When Ti5Ru3 (P4/mmm) is calculated with r2SCAN (remark: metallic, and in good metals electrons carry most of the heat), the κel at 300 K from the Wiedemann–Franz relation is 37 W/(m·K), the Pugh's ductility index (B/G) is 1.94, the longitudinal acoustic velocity is 6.49 km s⁻¹, the shear wave velocity is 3.58 km s⁻¹, the mean sound speed is 3.99 km s⁻¹, the Debye temperature is 483 K and the minimum lattice thermal conductivity is 1.3 W/(m·K). When La(0001) [P63/mmc] grown on YOF(0001) [R-3m] is calculated with r²SCAN+rVV10, the minimum distance across the interface d_min is 2.57 Å and the interface dipole potential is 1.03 eV. When Br substituting for Se in LiGeSe2 (P-1, no. 2) (2i site, fractional coordinates 0.26, 0.66, 0.07, growth regime where this defect forms most readily) is calculated with r²SCAN with HSE06 band edges (remark: further charges may be stable), the defect formation energy ΔHD,q (q = +1, EF = EV) is -0.35 eV and the defect formation energy ΔHD,q (q = -1, EF = EV) is 2.39 eV. When scheelite-type WBaO4 is calculated with PBE0, the shear modulus (isotropic average) is 25.9 GPa, the orientation-averaged Young's modulus is 67.9 GPa, the Poisson's ratio of a randomly oriented polycrystal is 0.310, the C11 is 95.5 GPa, the C12 is 51.4 GPa and the C13 is 41.0 GPa. We ran HSE06 with spin–orbit coupling on mobile electrons in Zr2La2O5Se2 (I4/mmm, no. 139) and found that its largest ratio of power factor to scattering time at 300 K with a thermopower of at least 100 μV/K in magnitude is 6.6 ×10¹⁰ W/(m K² s). When Zn8Pt2Mn (Immm, no. 71) is calculated with r2SCAN, the DOS at EF is 0.27 per eV per atom. When cubic perovskite PbRbCl3 is calculated with r²SCAN+rVV10, the Pugh's ductility index (B/G) is 2.63, the longitudinal acoustic velocity is 3.23 km s⁻¹, the shear wave velocity is 1.62 km s⁻¹, the mean sound speed is 1.82 km s⁻¹, the Debye temperature is 165 K and the minimum lattice thermal conductivity is 0.33 W/(m·K). We ran r2SCAN on Mg8RhAg2 (C2/m) and found that its real part of the relative permittivity at 633 nm is -9.5 and its imaginary part of the dielectric function at 633 nm is 18. We ran r2SCAN on Al3Pt4Sc (R-3m, no. 166) and found that its Bader volume averaged over Sc sites is 10.5 Å^3, its Bader volume averaged over Pt sites is 24.7 Å^3 and its Bader volume averaged over Al sites is 5.3 Å^3. We ran r²SCAN+SOC on a neutral C monovacancy (next to 5 Nb and 1 Ti) in TaNb4TiC6 (P1, no. 1) (cell size N_atoms = 36) and found that its electronic DOS in a window of about ±0.4 eV centered on the Fermi energy is 0.322 states/eV per atom. We ran r²SCAN with HSE06 band edges on Eu substituting for La in AlScLa2O6 (P21/c, no. 14) and found that its E(-1/0) - E_VBM is 3.00 eV and its E_CBM - E(-1/0) is 2.91 eV. We ran r²SCAN+rVV10 on AmTl3S3 (P21/m, no. 11) and found that its net magnetic moment μ is 0.86 μ_B/atom. When MgBa2O3 (C2/c, no. 15) (calculated at 300 K) is calculated with r2SCAN, the lattice contribution to the thermal conductivity is 2.1 W/(m·K), the isotopically pure κph is 2.1 W/(m·K), the lattice thermal conductivity κL for 100 nm grains is 1.6 W/(m·K), the lattice component of thermal diffusivity is 1.0 mm²/s, the CV is 2.01 MJ/(m³ K) and the anharmonic phonon linewidth as a percentage of phonon frequency (weighted by heat capacity) is 3.8. We ran HSE06 on Na2Ca3PuS6 (C2/m) and found that its computed direct band gap is 1.95 eV. When SnTl2Ce (P4/mmm, no. 123) is calculated with r2SCAN, the Bader volume averaged over Ce sites is 22.9 Å^3, the Bader volume averaged over Tl sites is 28.5 Å^3 and the Bader volume averaged over Sn sites is 30.5 Å^3. When AuCu6Rh (P4/mmm, no. 123) is calculated with r2SCAN, the Bader volume averaged over Rh sites is 15.7 Å^3, the Bader volume averaged over Cu sites is 11.2 Å^3 and the Bader volume averaged over Au sites is 17.9 Å^3.